{"formula": "LaIn2SbTe6", "sg": "Pm, monoclinic", "xc": "r2SCAN", "hole mass (harmonic mean over directions) [m_e]": 0.551}
{"formula": "Pt7Ni5 intermetallic", "sg": "Pmm2, orthorhombic", "xc": "PET-OMat-S (machine-learned potential)", "remark": "without LO-TO splitting", "highest zone-center phonon frequency [cm⁻¹]": 249}
{"formula": "K2SnF6·H2O", "sg": "Fddd, orthorhombic", "xc": "HSE06", "calculated band gap [eV]": 6.47}
{"formula": "bismuth palladium fluoride Bi2PdF8", "sg": "C2/m, monoclinic", "xc": "r²SCAN+rVV10", "bulk modulus [GPa]": 75}
{"formula": "U2Np3O10", "sg": "P-1", "xc": "HSE06", "calculated band gap [eV]": 1.83}
{"formula": "C8H8INO4S", "sg": "P-1, triclinic", "xc": "r²SCAN with spin–orbit coupling", "valence spin splitting [meV]": 0.00, "valence spin splitting coefficient α [eV Å]": 0.00, "conduction spin splitting [meV]": 0.00, "conduction spin splitting coefficient α [eV Å]": 0.00}
{"formula": "HfZrTi3N5", "sg": "I4mm", "case": "C substituting for N (next to 1 Hf, 4 Ti and 1 Zr), 20% C", "xc": "r²SCAN+SOC", "density of states within about 0.4 eV of the Fermi level [states/eV per atom]": 0.360}
{"formula": "In2Al4P3As3", "sg": "P3m1, trigonal", "xc": "r²SCAN+D4", "lowest optical phonon at the zone centre (negative if imaginary) [cm⁻¹]": 39.82, "mean electronic relative permittivity": 8.392, "long-wavelength refractive index (mean over directions)": 2.897}